crystal & symmetry & experiment & functional & remark & result \\
\hline
triclinic AsCuN2 & P1, #1 & - & r²SCAN & - & density 5.855 g/cm³; mean distance to the nearest neighbour 1.834 Å; lattice constant a 5.434 Å; lattice constant b 5.612 Å; lattice constant c 6.543 Å \\
hexagonal uranium ruthenium antimonide (URuSb) & P-62m, #189 & - & r²SCAN & - & density 12.1 g/cm³ \\
ErBO3 & C2/c & - & HSE06 & - & density 7.10 g/cm³; energy above competing phases -71 meV/atom \\
amorphous Ge38Ga19Se43 & - & - & r2SCAN+rVV10 & a learned potential made the glass & density 4.91 g/cm³ \\
CaIrB & Cmce & - & r²SCAN & - & density 7.49 g/cm³ \\
monoclinic S5SbScSn & P21/m, #11 & - & r2SCAN+rVV10 & - & density 3.95 g/cm³; energy above competing phases 17 meV/atom; cohesive energy 4.20 eV/atom \\
monoclinic Na2O5SiZr & P21/c, #14 & Na2O5SiZr (orthorhombic): density 3.605 g/cm³ & r²SCAN & - & density 3.61 g/cm³; energy above competing phases -9 meV/atom; cohesive energy 5.93 eV/atom \\
non-crystalline silicon magnesium oxynitride (Si0.88Mg0.12O0.595N0.857) & - & - & r2SCAN+rVV10 & a learned potential made the glass & density 2.89 g/cm³ \\